DFT (PBE) gives TiMoN2 (R3m) (constrained to the HfTiN2 lattice) a density of states within about 0.2 eV of the Fermi energy of 0.664 states/eV per atom and a mean Fermi velocity ⟨vF⟩ of 2.853 10⁵ m/s.